InLa4Ru [No. 216] was studied in DFT (r2SCAN), where its In quadrupolar coupling constant CQ (absolute value) equals 131 MHz and its highest NQR transition frequency for In equals 21.8 MHz.
Within HSE06 + SOC, conduction electrons in β-copper(I) iodide [No. 164] is found to have a Seebeck coefficient at 900 K and a carrier concentration of 1e+18 cm⁻³ of -465 μV K⁻¹, a Seebeck coefficient at 900 K and a carrier concentration of 1e+19 cm⁻³ of -272 μV K⁻¹ and a Seebeck coefficient at 900 K and a carrier concentration of 1e+20 cm⁻³ of -118 μV K⁻¹.